[DFT-r2SCAN] Sr6Cr9O2S22 (space group R-3): root-mean-square displacement of Sr along one axis at 0 K = 0.051 Å, root-mean-square displacement of Cr along one axis at 0 K = 0.046 Å, root-mean-square displacement of O along one axis at 0 K = 0.066 Å, root-mean-square displacement of S along one axis at 0 K = 0.055 Å